Simulation summary

formula  space group  theory  remark  result
Sc6 Sn5  Ibam  r²SCAN  -  electronic density of states N(E_F) with SO coupling 0.65 per eV per atom
KAlSiS4  I-4  r2SCAN+rVV10  -  theoretical band gap 4.30 eV
In1 O6 Ru1 Sr2  C2/m  r²SCAN  -  electron occupation of the 2p subshell per oxygen atom 5.0; centroid of the occupied O 2p PDOS (E_VBM = 0) -2.60 eV
Gd3YAl4O12  Pm  HSE  -  theoretical band gap 6.92 eV
In1 Pd3 Sc2  P-3m1  r²SCAN  -  CIE 1976 lightness 67; CIE a* 13; b* (CIELAB color) 8; chroma in the CIE L*a*b* colour space 16
As2 Ga3 In1 P2  R3m  optB86b-vdW  doubtful: the gap is so narrow that the bands may be crossed or inverted  theoretical smallest valence-to-conduction band gap at the same k-point 0.135 eV
Zr4Pd4Cu4Ga2AlIn  I-42m  PET-OMAD-S (machine-learned potential)  -  atomic volume 15.8 Å^3/atom
Rb2H2Se  C2/c  HSE  -  theoretical band gap 4.10 eV
Ga2 Nb1 Zn1  I-4m2  r²SCAN  -  interband imaginary permittivity ε″ at 3 eV 18; interband imaginary permittivity ε″ at 5 eV 19
Cd1 P14 Sn1  Pnma  r²SCAN  -  theoretical band gap 1.58 eV
HfP2O7  Pnnm  r²SCAN  -  electric field gradient V_zz at Hf 2.94 ×10²¹ V/m²; η_Q(Hf) 0.81; magnitude of the Hf quadrupole coupling constant 240 MHz; frequency of the uppermost Hf NQR line 47.7 MHz; electric field gradient V_zz at P 5.34 ×10²¹ V/m²; η_Q(P) 0.05
Ge1 Na1 Sb1  P3m1  DFT-LDA  -  formation energy from the elements -0.17 eV atom⁻¹
K1 Mn1 O8 Se2  P-1  r²SCAN  -  net magnetization 0.00 μ_B/atom
Ge1 Ni2 Rh1  Fmmm  r²SCAN  -  electric field gradient V_zz at Rh -5.49 ×10²¹ V/m²; η_Q(Rh) 0.23; electric field gradient V_zz at Ge -3.51 ×10²¹ V/m²; η_Q(Ge) 0.87; magnitude of the Ge quadrupole coupling constant 16.7 MHz; frequency of the uppermost Ge NQR line 2.60 MHz
Sr2PtRuO6  C2/m  r²SCAN  -  magnitude of the Ru quadrupole coupling constant 174 MHz; frequency of the uppermost Ru NQR line 51.8 MHz
trigonal CaMg2Sb2(0001) with a cubic LaH2(111) overlayer  -  r2SCAN+rVV10  this method failed a lab check: work of separation  work of separation W_sep 0.96 J/m2